DFT results

When Sr₂Ru₂As₂N [#12] is calculated with r2SCAN meta-GGA, the electric field gradient (EFG) Vzz at strontium nuclei is 2.41 ×10²¹ V/m², the η of the EFG at Sr is 0.06, the Sr NQCC (absolute value) is 17.8 MHz, the highest-frequency Sr NQR line is 2.96 MHz, the electric field gradient (EFG) Vzz at ruthenium nuclei is 2.36 ×10²¹ V/m² and the η of the EFG at Ru is 0.65.
When AlWO₃ [#161] is calculated with r2SCAN+U, the magnetization M is 0.00 μB per atom.
We ran DFT (PBEsol) on In₂Ga₂AsSb₃ [#166] and found that its mean atomic volume is 24.1 A^3/atom.
When RbKBr₂ [#123] is calculated with HSE06 hybrid DFT, the calculated bandgap energy is 5.56 eV.
When I-42d ZnSnSb2(110) on P-4m2 HgCdTe2(112) [zincblende (110)], fit 4 is calculated with HSE06 hybrid DFT (remark: not checked against measurements), the VBM of the film relative to the substrate is 0.45 eV and the CBM of the film relative to the substrate is 0.36 eV.
When neutral V_Se in SiAs₄Se₈ [#216] (16e site (0.62, 0.62, 0.62), under Se-rich conditions) is calculated with r2SCAN+rVV10, the E_form is 1.23 eV.
We ran r2SCAN meta-GGA on La2Ni3AgAs4 [P-4m2] and found that its Bader volume averaged over La sites is 20.9 Å^3, its Bader volume averaged over Ni sites is 13.6 Å^3, its Bader volume averaged over Ag sites is 17.6 Å^3 and its Bader volume averaged over As sites is 20.2 Å^3.
We ran r2SCAN with HSE06 band edges on O vacancy in Ag2GaAlO4 [P-3m1] (site 2d at 1/3 2/3 0.08) (remark: further charges may be stable) and found that its (+2/+1) level relative to the valence band maximum is 1.03 eV, its (+2/+1) level's depth below the conduction band minimum is 1.40 eV, its (+1/0) level relative to the valence band maximum is 1.35 eV and its (+1/0) level's depth below the conduction band minimum is 1.07 eV.
We ran r2SCAN meta-GGA on BaRhSn₃ [#107] and found that its Ba 5d PDOS at EF (states/eV/Ba atom) is 0.27, its Rh 4d PDOS at EF (states/eV/Rh atom) is 0.42, its Sn 5s PDOS at EF (states/eV/Sn atom) is 0.057 and its Sn 5p PDOS at EF (states/eV/Sn atom) is 0.30.
When H-type lanthanum disilicate (uniaxial strain ∥ [010]: +1.6%, transverse dimensions constant) is calculated with r2SCAN meta-GGA, the ε(0) is 14.6.
We ran r2SCAN meta-GGA on CdSb₄O₉ [#13] and found that its bulk modulus K is 89 GPa.
When BaSmAl4 [F-43m] is calculated with PBEsol with the coupling to phonons, the γ is 9.72 mJ/(mol K²).
When Y₄CNS₂ [#10] is calculated with r2SCAN meta-GGA, the σ_abs/V for a small spherical nanoparticle in water at λ = 400–700 nm is 11 μm²/μm³ and the σ_abs/V for a small spherical nanoparticle in water at λ = 700–1350 nm is 20 μm²/μm³.
We ran r2SCAN meta-GGA on HfCr₅P₃ [#11] and found that its Bader volume averaged over Hf sites is 13.6 Å^3, its Bader volume averaged over Cr sites is 10.7 Å^3 and its Bader volume averaged over P sites is 17.6 Å^3.
When RhPS [P213] is calculated with HSE06 hybrid DFT, the calculated bandgap energy is 2.23 eV.
When Ti₃Ni₂Pd₂As₄ [#6] is calculated with r2SCAN meta-GGA, the second-order elastic constant C11 is 193 GPa, the second-order elastic constant C12 is 107 GPa, the second-order elastic constant C13 is 98.5 GPa, the second-order elastic constant C22 is 214 GPa, the second-order elastic constant C23 is 118 GPa and the second-order elastic constant C33 is 261 GPa.
We ran r2SCAN meta-GGA on CuScSnTe2Se [Cmcm] and found that its energy above the hull (EAH) is 103 meV atom⁻¹, its atomization energy per atom is 3.80 eV per atom, its density ρ is 6.26 g/cm³ and its formation energy per atom including spin-orbit coupling is -0.747 eV per atom.
When TiSnSe₂ [#166] is calculated with r2SCAN meta-GGA, the bulk modulus is 50.8 GPa.
When Rb₄Ce₃PuSe₈ [#166] is calculated with r2SCAN+rVV10, the Bader volume averaged over Rb sites is 28.9 Å^3, the Bader volume averaged over Ce sites is 21.6 Å^3, the Bader volume averaged over Pu sites is 22.3 Å^3 and the Bader volume averaged over Se sites is 39.9 Å^3.
We ran r2SCAN meta-GGA on Ta₄FeRh [#124] and found that its electric field gradient (EFG) Vzz at tantalum nuclei is 11.4 ×10²¹ V/m², its η of the EFG at Ta is 0.39, its Ta NQCC (absolute value) is 876 MHz, its highest-frequency Ta NQR line is 185 MHz, its electric field gradient (EFG) Vzz at iron nuclei is 0.56 ×10²¹ V/m² and its η of the EFG at Fe is 0.00.
We ran r2SCAN meta-GGA on Sc2Cu2Sn [Cmmm] and found that its mean atomic volume is 18.2 A^3/atom.
When Fe3Ge [I4/mmm] is calculated with r2SCAN meta-GGA, the maximum ρλ over the transport axes is 9.05 ×10⁻¹⁶ Ω m² and the transport spin polarisation is 67 %.
Experimentally, Li3Ni2SbO6 (C2/m) has a Curie-Weiss temperature of 8 K (polycrystal, approximate, Curie-Weiss fit above 100 K, magnetic susceptibility). When Li₃Ni₂SbO₆ [#12] is calculated with r2SCAN+U, the Curie-Weiss temperature θCW is 16 K.
We ran r2SCAN with HSE06's shift on amorphous Sb30Si10Se60 (remark: a learned potential made the glass) and found that its index of refraction (n) for 1550 nm light is 2.923.
We ran r2SCAN meta-GGA on Y₂CoNiC [#123] and found that its mean atomic volume is 17.2 A^3/atom.
When WV2C2 [R-3m] is calculated with HSE06 hybrid DFT, the mean atomic volume is 10.5 A^3/atom.
We ran r2SCAN+rVV10 on Pd3Au3Te8 [R-3m] and found that its CIELAB lightness L* is 78, its redness (a*) is -3, its CIE b* is -3 and its colour coordinate C* (CIELAB) is 5.
When Sr₃SnS [#221] is calculated with optB88-vdW, the mean atomic volume is 35.7 A^3/atom.
When NbAs [P-6m2] is calculated with r2SCAN meta-GGA, the modulus of rigidity is 104 GPa and the Young's modulus is 259 GPa.
When Bi₂AsTe [#166] is calculated with r2SCAN+rVV10, the bulk modulus K is 62 GPa.
We ran DFT (PBEsol) on Ba₂MgO₃ [#71] and found that its lowest ω_opt(Γ) (< 0 if imaginary) is -218.6 cm^-1, its average high-frequency dielectric constant is 4.458 and its long-wavelength refractive index n∞ averaged over polarisation directions is 2.111.
When zinc silicon nitride [#160] (10 GPa) is calculated with r2SCAN+D3(BJ), the calculated bandgap energy is 1.39 eV.